Calculations on TaS2H (R3m) with HSE06+D3 yield a volume of the unit cell (hexagonal axes) of 181.4 Å³, a number of atoms in the cell of 12 and a volume per atom of 15.11 Å³.